Calculated properties

crystal; space group; system; functional; result
Mn6PtFe; P-6m2, #187; -; PBEsol+DMFT; "largest lasting moment of a d shell in the paramagnet 0.466 μB; largest instantaneous moment of a d shell 2.089 μB; mass enhancement of the quasiparticles 1.535"
LiIr2CuO6; R3; -; PBEsol+DMFT; "largest lasting moment of a d shell in the paramagnet 0.949 μB; largest instantaneous moment of a d shell 1.006 μB"
NbIr; P4/mmm; Al substituting for Nb, 12.5% Al; PBEsol+DMFT; "largest lasting moment of a d shell in the paramagnet 0.075 μB; largest instantaneous moment of a d shell 1.713 μB"
ZnCo4Sc; F-43m, #216; +4.5% uniaxial strain along [111], other dimensions held; PBEsol+DMFT; "largest lasting moment of a d shell in the paramagnet 0.651 μB; largest instantaneous moment of a d shell 1.540 μB; mass enhancement of the quasiparticles 2.112"
Pb2Co; I4/mcm, #140; -; PBEsol+DMFT; "largest lasting moment of a d shell in the paramagnet 0.466 μB; largest instantaneous moment of a d shell 1.481 μB; mass enhancement of the quasiparticles 1.700"
ZrTiGe; P4/nmm, #129; -; PBEsol+DMFT; "largest lasting moment of a d shell in the paramagnet 0.229 μB; largest instantaneous moment of a d shell 1.646 μB; mass enhancement of the quasiparticles 1.155"
TiSi; P4/mmm, #123; on the lattice of TiAl; PBEsol+DMFT; "largest lasting moment of a d shell in the paramagnet 0.137 μB; largest instantaneous moment of a d shell 1.617 μB; mass enhancement of the quasiparticles 1.171"
Zn2Fe(001) slab; Cmcm, #63; 4.2 Å film; PBEsol+DMFT; "largest lasting moment of a d shell in the paramagnet 2.348 μB; largest instantaneous moment of a d shell 2.599 μB"
orthorhombic VSmO3(001) slab; -; 5.4 Å film; PBEsol+DMFT; "largest lasting moment of a d shell in the paramagnet 1.763 μB; largest instantaneous moment of a d shell 2.088 μB"
Co2CsP2; I4/mmm, #139; +1.6% uniaxial strain along [001]; PBEsol+DMFT; "largest lasting moment of a d shell in the paramagnet 0.114 μB; largest instantaneous moment of a d shell 1.397 μB; mass enhancement of the quasiparticles 1.232"
ScNi2P2; P-3m1; Ta substituting for Sc, 1 in 6; PBEsol+DMFT; "largest lasting moment of a d shell in the paramagnet 0.089 μB; largest instantaneous moment of a d shell 1.021 μB"
NiMn3Ta2; R-3m, #166; -; PBEsol+DMFT; "largest lasting moment of a d shell in the paramagnet 0.299 μB; largest instantaneous moment of a d shell 1.998 μB; mass enhancement of the quasiparticles 1.297"